Simulation summary

Crystal & Space group & Method & Remark & Result \\
\hline
CoCuSi$_{2}$ & #31 & SevenNet-0 (machine-learned potential) & doubtful: it relaxed to a cell whose proportions differ from the given one's by over 8% & unit cell volume 100.7 Å³; number of atoms in the cell 8 \\
Ag$_{5}$Cu$_{2}$Al$_{5}$ & #156 & optB88-vdW & - & unit cell volume (12 atoms) 194.6 Å³ \\
Li$_{2}$NiN & #164 & r²SCAN & - & unit cell volume (4 atoms) 42.60 Å³ \\
Nb3Mo3Co7 & R3m & GGA-PBE & - & unit cell volume (hexagonal axes, 39 atoms) 513.4 Å³; volume per atom 13.16 Å³ \\
Zr$_{3}$N$_{4}$ (zirconium(IV) nitride) & #166 & r²SCAN & - & unit cell volume (hexagonal axes, Z = 3) 258.7 Å³ \\
Ba2GeAs2P2 & I212121 & r²SCAN & - & unit cell volume 795.2 Å³; number of atoms in the cell 28; volume per atom 28.40 Å³ \\
MoVP$_{2}$I$_{2}$ & #187 & rev-vdW-DF2 & - & unit cell volume 143.1 Å³; number of formula units Z 1 \\
CoNi3Si8 & Pm-3m & SevenNet-0 (machine-learned potential) & - & unit cell volume (Z = 1) 159.0 Å³ \\
BaPd$_{3}$O$_{4}$ & #223 & MACE-MPA-0 (machine-learned potential) & - & unit cell volume (Z = 2) 218.3 Å³ \\
SnPtS4 & C2/m & LDA & - & unit cell volume 235.9 Å³; number of atoms in the cell 12 \\
Zr$_{6}$PdAl & #139 & r²SCAN & - & unit cell volume (Z = 2) 339.4 Å³; volume per atom 21.21 Å³ \\
Ge$_{4}$S$_{3}$Te & #160 & PET-OMAD-S (machine-learned potential) & - & unit cell volume (hexagonal axes) 560.4 Å³; number of atoms in the cell 24 \\
Y$_{8}$MnIn$_{3}$ & #186 & r²SCAN & - & unit cell volume 677.0 Å³; number of atoms in the cell 24 \\
Mg$_{2}$TiB$_{6}$ & #65 & GGA-PBE & - & unit cell volume (Z = 2) 165.1 Å³; volume per atom 9.170 Å³ \\
LaYO$_{3}$ (lanthanum yttrium oxide) & #187 & r²SCAN & - & unit cell volume (5 atoms) 103.2 Å³ \\
Ba$_{2}$BiTaS$_{6}$ & #225 & GGA-PBEsol & - & unit cell volume 1041 Å³; number of formula units Z 4 \\